r²SCAN predicts that Sr2Ni4AlGe3 (P-4m2) has an unsigned quadrupole coupling constant (QCC) of Al of 4.90 MHz and a highest zero-field quadrupole resonance frequency of the Al nuclei of 1.47 MHz.
GGA-PBEsol gives ordered BaGe1.5Sn0.5 (Pmm2) an average volume per atom of 29.1 A^3/atom.
HSE06 predicts that GdTmCu2O4 (P-3m1) (remark: 4f levels left out) has a calculated smallest direct gap of 4.05 eV.
GGA-PBEsol gives Sc4TaPN4 (Immm) an average volume per atom of 12.2 A^3/atom.
r²SCAN predicts that Sr2Ir2GaSi (P4mm) has an interband imaginary permittivity ε″ at 3 eV of 8.6 and an interband imaginary permittivity ε″ at 5 eV of 4.2.
r²SCAN predicts that Y2Ti4O11 (C2/c) (at 600 K) has a κph ∥ a of 1.4 W/mK, a κ_lat (b axis) of 2.1 W/mK and a κL,c of 1.8 W/mK.
r2SCAN+rVV10 gives Sb8Te3 (R-3m) a 11 component of the elastic stiffness tensor in Voigt notation of 89.4 GPa, a 12 component of the elastic stiffness tensor in Voigt notation of 25.3 GPa, a 13 component of the elastic stiffness tensor in Voigt notation of 24.0 GPa, a 33 component of the elastic stiffness tensor in Voigt notation of 35.8 GPa, a 44 component of the elastic stiffness tensor in Voigt notation of 34.8 GPa and a 14 component of the elastic stiffness tensor in Voigt notation of -19.5 GPa.
r²SCAN gives Mo2NiB4 (Immm) a ΔEf of -0.17 eV atom⁻¹.
GGA-PBEsol predicts that Co2PdNi6 (C2/m) has a longitudinal wave speed cL in a polycrystal of 6.132 km s⁻¹, an isotropic aggregate VS of 3.282 km s⁻¹ and a Debye temperature from elastic wave velocities of 491.9 K.
r²SCAN predicts that Li2PaF6 (P-31m) has a ΔEf of -3.72 eV atom⁻¹.
r²SCAN predicts that Ti2Ru5GeB2 (P4/mbm) has an interband imaginary permittivity ε″ at 3 eV of 28 and an interband imaginary permittivity ε″ at 5 eV of 11.
r2SCAN+U gives MnTcO4F (C2/m) an unsigned quadrupole coupling constant (QCC) of Tc of 2.38 MHz, a highest zero-field quadrupole resonance frequency of the Tc nuclei of 0.375 MHz, a main component Vzz of the EFG tensor at F of 4.63 ×10²¹ V/m² and a ηQ(F) of 0.99.